* monoclinic NiMnZr4As2 (space group Pm, #6): r²SCAN energy above hull 66 meV/atom, cohesive energy 5.36 eV/atom, states at Fermi level 0.50 per eV per atom, unenhanced Sommerfeld coefficient 9.44 mJ/(mol K²), density 7.18 g/cm³
* tetragonal Ni4MgCa2As3 (space group P-4m2, #115): r²SCAN energy above hull 94 meV/atom, cohesive energy 3.96 eV/atom, states at Fermi level 0.55 per eV per atom, unenhanced Sommerfeld coefficient 13.1 mJ/(mol K²), density 5.76 g/cm³
* cubic InCoIrSc (space group F-43m, #216), (110) slab, 6.7-Å-thick slab: PBEsol+DMFT electronic heat capacity coefficient γ 13.788 mJ/(mol K²)
* Sc2Au (space group Pnma): r²SCAN, harmonic, at constant volume harmonic heat capacity at 298 K by r2SCAN 71.1 J/(mol K)
* a-(SnO2)0.64(ZnO)0.25(GeO2)0.11: r²SCAN+rVV10 (remark: a learned potential made the glass) vibrational entropy at 300 K 2.42 k_B per atom, zero-point energy 68.1 meV/atom
* orthorhombic Ga3Y2Si (space group Pmm2, #25): r²SCAN, harmonic, at constant volume harmonic heat capacity at 298 K by r2SCAN 139.2 J/(mol K)
* cubic V2CuTe4 (space group Fd-3m, #227): r²SCAN+rVV10 energy above hull 63 meV/atom, cohesive energy 3.84 eV/atom, states at Fermi level 0.52 per eV per atom, unenhanced Sommerfeld coefficient 8.54 mJ/(mol K²), density 6.43 g/cm³, formation energy with spin-orbit coupling -0.402 eV/atom
* orthorhombic gallium monoxide (GaO) (space group Imm2, #44): r²SCAN isochoric heat capacity (50 K) 6.6 J/(mol K), isochoric heat capacity (100 K) 17.6 J/(mol K), isochoric heat capacity (200 K) 31.4 J/(mol K), isochoric heat capacity (298 K) 38.8 J/(mol K), isochoric heat capacity (600 K) 46.4 J/(mol K), isochoric heat capacity (1000 K) 48.6 J/(mol K)
* Nb7Ni6 (space group R-3m): r²SCAN energy above hull 0.0 meV/atom, cohesive energy 5.82 eV/atom, states at Fermi level 0.98 per eV per atom, unenhanced Sommerfeld coefficient 29.9 mJ/(mol K²), density 8.95 g/cm³
* triclinic Bi4Pt4Ba3 (space group P-1, #2): r²SCAN+rVV10 energy above hull 31 meV/atom, cohesive energy 4.52 eV/atom, states at Fermi level 0.51 per eV per atom, unenhanced Sommerfeld coefficient 13.3 mJ/(mol K²), density 10.61 g/cm³, formation energy with spin-orbit coupling -0.691 eV/atom
* trigonal HgAg2Rb3F9 (space group P-3m1, #164): r²SCAN energy above hull 13 meV/atom, cohesive energy 3.18 eV/atom, states at Fermi level 0.09 per eV per atom, unenhanced Sommerfeld coefficient 3.3 mJ/(mol K²), density 5.42 g/cm³, formation energy with spin-orbit coupling -2.088 eV/atom
* Au3In2Ge (space group Cmc21): r²SCAN energy above hull 94 meV/atom, cohesive energy 3.25 eV/atom, states at Fermi level 0.37 per eV per atom, unenhanced Sommerfeld coefficient 5.22 mJ/(mol K²), density 11.76 g/cm³, formation energy with spin-orbit coupling -0.095 eV/atom